{"formula": "NiPtPdMn", "sg": "Pmmm", "xc": "DFT (PBE)", "remark": "doubtful", "total magnetic moment [μB per formula unit]": 4.78}
{"formula": "Pd5CuBe3", "sg": "I4mm", "xc": "r2SCAN meta-GGA", "net moment [μB/formula unit]": 0.00}
{"formula": "WHgI6", "sg": "P-1", "xc": "HSE06+D3", "remark": "the magnetic order is undecided", "magnetic moment per formula unit [μB]": 0.00}
{"formula": "chalcopyrite ZnSiAs2", "sg": "I-42d", "xc": "r2SCAN+rVV10", "net moment [μB per formula unit]": 0.00}
{"formula": "SnNaSbS3", "sg": "P3m1", "xc": "DFT (PBE)", "total magnetic moment [μB/formula unit]": 0.00}
{"formula": "Pb2MnHfSi2", "sg": "C2/m", "xc": "DFT (PBE)", "remark": "another spin order may be lower", "magnetic moment [μB/formula unit]": 3.47}
{"formula": "GdNO5H2", "sg": "P21", "xc": "r2SCAN+D4", "remark": "in its own antiferromagnetic order", "total magnetic moment [μB per formula unit]": 0.00}
{"formula": "PtB26N27", "sg": "P1", "xc": "r2SCAN+rVV10", "total spin moment per formula unit [μB]": 0.00}
{"formula": "PdSiI4", "sg": "I-4", "xc": "r2SCAN+rVV10", "magnetic moment [μB/formula unit]": 0.00}
{"formula": "Mo3P", "sg": "I-42m", "xc": "r2SCAN meta-GGA", "total magnetic moment [μB per formula unit]": 0.00}
{"formula": "K4RbCsP2", "sg": "R-3m", "xc": "r2SCAN+rVV10", "net moment [μB/formula unit]": 0.00}
{"formula": "Cr6CuGd4O24", "sg": "P1", "xc": "r2SCAN meta-GGA", "remark": "the magnetic order is undecided", "total spin moment [μB/formula unit]": 29.00}